When a Cl(Se) center in rhombohedral BiAgP2Se6 [R-3] (18f (0.0, 0.37, 0.63), growth conditions giving the lowest defect formation energy) is calculated with r2SCAN+rVV10 with HSE06 band edges (remark: further charges may be stable), the formation energy (E_F = E_g/2) is 0.72 eV.
We ran r2SCAN with HSE06 band edges on a B(C) center in tetragonal LiCa2C3H [P4/mbm] (Wyckoff 2d, x = 0, y = 0.5, z = 0, most favourable chemical potentials for this defect) (remark: further charges may be stable) and found that its formation energy (E_F = E_g/2) is 0.34 eV.